DFT results

ordered MoTe0.5Se1.5 (P-6m2), temp. 600 K / r2SCAN+rVV10 / lattice thermal conductivity (a) 19 W/(m K) / lattice thermal conductivity (b) 19 W/(m K) / lattice thermal conductivity (c) 0.61 W/(m K)
AgScCr2O8 (I-4m2), at 300 K / r²SCAN / lattice thermal conductivity 1.7 W/(m K) / isotopically pure lattice thermal conductivity 1.7 W/(m K) / lattice thermal conductivity in 100 nm grains 1.6 W/(m K) / lattice thermal diffusivity 0.66 mm²/s / isochoric heat capacity 2.51 MJ/(m³ K) / heat capacity weighted anharmonic linewidth percent of frequency 8.0